| Crystal | Symmetry | Theory | Remark | Result |
|---|---|---|---|---|
| ZnO | F4̄3m | PBE | - | unit cell volume 98.50 Å³; number of atoms in the cell 8 |
| RuNiPt₄ | Amm2 | r2SCAN | doubtful | unit cell volume 174.8 Å³; number of formula units Z 2 |
| Hg₇Se₃Te₄ | R3m | PET-MAD-S 1.6 (machine-learned potential) | - | unit cell volume (hexagonal axes) 1388 Å³; number of formula units Z 3; volume per atom 33.04 Å³ |
| Sn₇Se₆Te | C2/m | PET-OMat-S (machine-learned potential) | - | unit cell volume 797.1 Å³; number of formula units Z 2 |
| Li₂GaAlO₄ | Pmn2₁ | PBEsol | - | unit cell volume 165.3 Å³; number of formula units Z 2 |
| CaAu₂Zn₃ | P6/mmm | r2SCAN | - | unit cell volume (Z = 3) 338.4 Å³ |
| wurtzite MgS | - | HSE06 | - | unit cell volume (4 atoms) 90.75 Å³ |
| PbAl2HfO6 | P-3m1 | SevenNet-l3i5 (machine-learned potential) | - | unit cell volume (Z = 1) 124.6 Å³ |
| paramontroseite VO2 | Pnma | r2SCAN | - | unit cell volume 126.6 Å³; number of formula units Z 4 |
| BaAg₆Zn₂ | P4/mmm | r2SCAN | - | unit cell volume 186.1 Å³; number of formula units Z 1 |
| In2Ga2Al3Sb7 | R3m | r2SCAN | - | unit cell volume (hexagonal axes, 42 atoms) 1299 Å³ |
| Na₂CaMoO₄ | Pmn2₁ | r2SCAN | - | unit cell volume 231.0 Å³; number of formula units Z 2 |
| Ta₃Ru₂Ti | P4/mmm | MACE-MPA-0 (machine-learned potential) | - | unit cell volume (6 atoms) 98.58 Å³ |
| InSc3N4 | Pmm2 | MACE-MPA-0+D3(BJ) (machine-learned potential) | - | unit cell volume (8 atoms) 107.4 Å³; volume per atom 13.43 Å³ |
| FeCoNi | P3m1 | PET-OMat-S (machine-learned potential) | - | unit cell volume 33.58 Å³; number of formula units Z 1 |
| Hf₂Mn₃Al | P6₃/mmc | r2SCAN | - | unit cell volume (Z = 2) 195.0 Å³ |
| La₄PdPSeS | P2/m | HISS | - | unit cell volume (8 atoms) 219.8 Å³ |
| TaGaAl₂ | I4/mmm | PET-OMat-S (machine-learned potential) | - | unit cell volume 128.3 Å³; number of formula units Z 2 |
| Ti₃W₂Al | P4/mmm | PBEsol | - | unit cell volume 94.30 Å³; number of atoms in the cell 6 |
| NbWS₃Se | P2₁/m | r²SCAN+D3(BJ) | - | unit cell volume 232.9 Å³; number of formula units Z 2 |
| beta-MnS | - | r²SCAN+rVV10 | - | unit cell volume 167.7 Å³; number of formula units Z 4 |
| Ge | I4/mmm | vdW-DF3-opt1 | - | unit cell volume 36.97 Å³; number of atoms in the cell 2; volume per atom 18.49 Å³ |
| WAs₂ | P6₃/mmc | r²SCAN-L | - | unit cell volume (6 atoms) 117.4 Å³ |
| Al₆N₂P₃As | P3m1 | vdW-DF2 | - | unit cell volume (Z = 1) 220.2 Å³ |